Computed values

Compound & Space group & Theory & Remark & Magnetization M [μB per atom] \\
\hline
uvarovite garnet Ca3Cr2Si3O12 & - & SCAN & in its own antiferromagnetic order & 0.00 \\
tetragonal ordered Mg0.8Cd0.2Sb2 & I4_1 & r²SCAN+rVV10 & - & 0.00 \\
CaBe2Ge2-type TbIr2Si2 & - & r²SCAN+SOC & - & 1.22 \\
CrSe2 & Cmcm & HSE06 & - & 0.00 \\